r²SCAN predicts that Pd2Pt5Ag (Pbam, orthorhombic) has an E_form of -0.01 eV atom⁻¹.
r²SCAN predicts that Ni5In3 (Cmmm, orthorhombic) (remark: metallic, and in good metals electrons carry most of the heat) has a Pugh ratio (K/G) of 3.37, a speed of longitudinal sound waves of 4.69 km/s, a transverse elastic wave velocity v_t of 2.16 km/s, a mean acoustic wave velocity of 2.44 km/s, a Θ_D of 301 K and a minimum lattice contribution to the thermal conductivity of 0.87 W m-1 K-1.
r2SCAN shifted to the HSE06 gap gives CePdF6 (P-31c, trigonal) a zero-frequency electronic refractive index of 1.75, a high-frequency dielectric constant of 3.07, a n(589 nm) of 1.85, a birefringence Δn at long wavelengths of 0.091, a birefringence value (Δn) at λ = 589 nm of 0.123 and an Abbe number of 7.7.
GGA-PBEsol gives Cd3Te2Cl2 (I2_13, cubic) a theoretical minimum vertical band gap of 1.703 eV.
r²SCAN predicts that the (100) face of CuTa2O6 (Imm2, orthorhombic) (thickness t = 11.3 Å) has a largest single-site spin moment (m_max) of 0.645 μB.
r2SCAN+rVV10 gives Ag3VS4 (P-43m) a mean atomic volume of 26.0 Å³ per atom.
HSE predicts that NbMo3 (Immm, orthorhombic) has a theoretical energy band gap of 0.00 eV.
r²SCAN gives V6Mo (R-3) an imaginary part of the interband dielectric function at 3 eV of 22 and an imaginary part of the interband dielectric function at 5 eV of 9.6.